Calculations on an a-Si0.8B0.2O1.38N0.35/InAs stack with r2SCAN (remark: a learned potential made the glass; this method failed its lab check) yield a ρ (insulator) of 2.250 g/cm^3 and an electronic dielectric constant of the gate insulator of 2.360.
With r2SCAN, we obtain for an a-Ge0.6Hf0.4O2/GaN stack (remark: a learned potential made the glass) a ρ (insulator) of 5.811 g/cm^3 and an electronic dielectric constant of the gate insulator of 3.261.
With r2SCAN, we obtain for an a-Ge0.7Ta0.3O2.15/Ge stack (remark: a learned potential made the glass; this method failed its lab check) a ρ (insulator) of 4.462 g/cm^3 and an electronic dielectric constant of the gate insulator of 2.842.
Calculations on an a-YO1.09N0.27/4H-SiC stack with r2SCAN (remark: a learned potential made the glass) yield a ρ (insulator) of 4.859 g/cm^3 and an electronic dielectric constant of the gate insulator of 4.306.
With r2SCAN, we obtain for amorphous Si2Ta2O9 on GaN (remark: a learned potential made the glass) a ρ (insulator) of 4.57 g/cm^3 and an electronic dielectric constant of the gate insulator of 2.94.
With r2SCAN, we obtain for an a-B0.5Be0.5O0.91N0.23/4H-SiC stack (remark: a learned potential made the glass) a ρ (insulator) of 2.071 g/cm^3 and an electronic dielectric constant of the gate insulator of 2.572.
Calculations on amorphous Sn0.6Sr0.4O1.6 on 4H-SiC with r2SCAN (remark: a learned potential made the glass) yield a ρ (insulator) of 5.198 g/cm^3 and an electronic dielectric constant of the gate insulator of 3.402.